| Formula | Symmetry | Method | Remark | Result |
|---|---|---|---|---|
| orthorhombic MoW | Cmmm, No. 65 | LAK | - | volume of the conventional unit cell (4 atoms) 64.96 Å³ |
| orthorhombic Al$_4$Sr$_3$ | Cmcm, No. 63 | DFT-r2SCAN | - | volume of the conventional unit cell 817.3 Å³; number of atoms in the cell 28 |
| monoclinic Zn$_2$Mg$_3$S$_5$ | C2/m, No. 12 | DFT-r2SCAN | - | volume of the conventional unit cell (20 atoms) 341.4 Å³ |
| Cs3Ag2I2Br3 | I4/mmm | r²SCAN+rVV10 | - | volume of the conventional unit cell 849.8 Å³; number of atoms in the cell 20 |
| tetragonal Zn$_5$Hf$_4$Mg | P4/mmm, No. 123 | DFT-r2SCAN | - | volume of the conventional unit cell 175.8 Å³; number of atoms in the cell 10 |
| CeCo9Ge4 (cerium cobalt germanide) | I4/mcm, no. 140 | DFT-r2SCAN | - | volume of the conventional unit cell 739.8 Å³; number of atoms in the cell 56 |
| tetragonal AuSrKTe | P4/mmm, No. 123 | r²SCAN+rVV10 | - | volume of the conventional unit cell (Z = 1) 144.9 Å³ |
| ScTi3As2 | I4mm | DFT-r2SCAN | - | volume of the conventional unit cell 202.1 Å³; number of formula units Z 2 |
| monoclinic CrAs$_2$ | C2/m, No. 12 | DFT-PBEsol | - | volume of the conventional unit cell (12 atoms) 177.0 Å³ |
| InNbO4 | P2/c | r²SCAN+rVV10 | - | volume of the conventional unit cell (Z = 2) 143.9 Å³ |
| rhombohedral GaV$_3$O$_6$ | R3, No. 146 | HISS | - | volume of the conventional unit cell (hexagonal axes, 30 atoms) 298.2 Å³ |
| triclinic HgMgSi$_2$As$_3$P | P1, No. 1 | PET-OMAD-S+D3(BJ) (machine-learned potential) | - | volume of the conventional unit cell 176.6 Å³; number of formula units Z 1; volume per atom 22.08 Å³ |
| hexagonal RhTi$_6$Te$_2$ | P-62m, No. 189 | DFT-r2SCAN | - | volume of the conventional unit cell (Z = 1) 160.5 Å³ |
| Zr6CdGa | Pm-3 | DFT-r2SCAN | - | volume of the conventional unit cell (8 atoms) 171.3 Å³ |
| hexagonal ZnMgSSe | P6$_3$mc, No. 186 | SevenNet-0 (machine-learned potential) | - | volume of the conventional unit cell (8 atoms) 186.6 Å³ |
| monoclinic In$_2$Se$_3$ | Cc, No. 9 | r²SCAN+rVV10 | - | volume of the conventional unit cell (Z = 4) 581.8 Å³ |
| orthorhombic SO$_2$Cl$_2$ | Fdd2, No. 43 | optB86b-vdW | - | volume of the conventional unit cell (40 atoms) 854.0 Å³; volume per atom 21.35 Å³ |
| V9O10 | P-1 | r²SCAN+U | - | volume of the conventional unit cell (Z = 1) 195.9 Å³ |
| SrMg2Pb | P4/mmm | PET-MAD-S 1.6 (machine-learned potential) | - | volume of the conventional unit cell (Z = 1) 121.1 Å³ |
| rhombohedral Pd$_6$Ba$_2$SiSb | R-3m, No. 166 | DFT-r2SCAN | - | volume of the conventional unit cell (hexagonal axes) 685.2 Å³; number of atoms in the cell 30 |
| cubic RhFe$_3$N | Pm-3m, No. 221 | DFT-PBEsol | doubtful | volume of the conventional unit cell (Z = 1) 54.64 Å³ |
| orthorhombic ZnPdLa$_2$ | Amm2, No. 38 | DFT-PBEsol | - | volume of the conventional unit cell 202.5 Å³; number of atoms in the cell 8; volume per atom 25.31 Å³ |
| rhombohedral NbKO$_3$ | - | r²SCAN+rVV10 | - | volume of the conventional unit cell (hexagonal axes, 15 atoms) 193.0 Å³ |
| Mg2La3Sn | Cmmm | DFT-PBEsol | - | volume of the conventional unit cell 354.1 Å³; number of formula units Z 2; volume per atom 29.51 Å³ |
| monoclinic Ge$_2$Sb$_4$SeTe$_7$ | Cm, No. 8 | r²SCAN+rVV10 | - | volume of the conventional unit cell (28 atoms) 854.5 Å³ |
| orthorhombic VMnZn$_3$N$_4$ | Cmc2$_1$, No. 36 | DFT-r2SCAN | - | volume of the conventional unit cell (Z = 16) 1704 Å³ |
| monoclinic AlCuGe$_2$N$_4$ | Pc, No. 7 | r²SCAN+rVV10 | - | volume of the conventional unit cell (Z = 2) 173.8 Å³ |
| trigonal ZrLiSe$_2$ | P-3m1, No. 164 | MACE-MPA-0 (machine-learned potential) | - | volume of the conventional unit cell 81.35 Å³; number of atoms in the cell 4 |
| CoRu | P4/nmm | DFT-PBEsol | - | volume of the conventional unit cell (4 atoms) 47.51 Å³ |
| cubic HfSc$_7$ | Fm-3m, No. 225 | DFT-r2SCAN | - | volume of the conventional unit cell (32 atoms) 785.6 Å³ |
| trigonal Ga$_2$AlIn$_9$N$_{12}$ | P31m, No. 157 | GFN1-xTB (tight binding) | - | volume of the conventional unit cell 386.8 Å³; number of formula units Z 1 |
| trigonal Zn$_5$Pb$_3$S$_6$Te$_2$ | P3m1, No. 156 | HISS+SOC | - | volume of the conventional unit cell 427.7 Å³; number of atoms in the cell 16; volume per atom 26.73 Å³ |